Calculated properties

DFT (r2SCAN) run on NbPd2Zr3 (space group P4/mmm, No. 123) finished: unit cell volume = 114.6 Å³, number of formula units Z = 1
SevenNet-0 (machine-learned potential) run on CdIn2Sn6 (space group Immm, No. 71) finished: volume of the unit cell (Z = 2) = 498.7 Å³, volume per atom = 27.70 Å³
PET-MAD-S 1.6 (machine-learned potential) run on ullmannite-type BiIrSe finished: cell volume = 256.0 Å³, number of formula units Z = 4
hybrid DFT (HSE06) run on ordered NaTa0.5Nb0.5O2 (space group P-6m2, No. 187) finished: unit cell volume (8 atoms) = 86.96 Å³
DFT (r2SCAN) run on Ni4Rh4Zn (space group I4/mmm, No. 139) finished: unit-cell volume (18 atoms) = 225.4 Å³
DFT (r2SCAN) run on Al2As6GaIn5Sb2 (space group Pm, No. 6) finished: unit cell volume = 445.9 Å³, number of formula units Z = 1, volume per atom = 27.87 Å³
DFT (PBE) run on Co4DyFe8 (space group I4/mmm, No. 139) finished: cell volume = 328.4 Å³, number of formula units Z = 2
DFT (PBEsol) run on Ag2AlCdGaS8Zn3 (space group P1, No. 1) finished: conventional cell volume = 330.6 Å³, number of formula units Z = 1, volume per atom = 20.66 Å³
r2SCAN+rVV10 run on CGe3Y5 (space group P63/mcm, No. 193) finished: conventional cell volume = 401.9 Å³, number of formula units Z = 2
PET-OMAD-S (machine-learned potential) run on Ag2Sn (space group R-3m) finished: cell volume V (hexagonal axes) = 175.4 Å³, number of atoms in the cell = 9, volume per atom = 19.49 Å³
DFT (r2SCAN) run on Ba2Sc2Se5 (space group Cmc21, No. 36) finished: unit cell volume (Z = 4) = 1029 Å³
PBE+U run on FeO6SiSr2 (space group Fm-3m, No. 225) finished: unit cell volume (40 atoms) = 455.2 Å³
DFT (r2SCAN) run on Ti3Mn4Ge4 (space group Immm) finished: conventional cell volume = 333.5 Å³, number of atoms in the cell = 22, volume per atom = 15.16 Å³
DFT (r2SCAN) run on C3MoTa2 (space group P63/mmc, No. 194) finished: conventional cell volume (12 atoms) = 129.7 Å³
r2SCAN+U run on Co2Ta4O13 (space group C2/m) finished: conventional cell volume = 496.7 Å³, number of formula units Z = 2
DFT (PBEsol) run on SSeTe4Zn6 (space group P3m1, No. 156) finished: volume of the conventional unit cell = 305.8 Å³, number of atoms in the cell = 12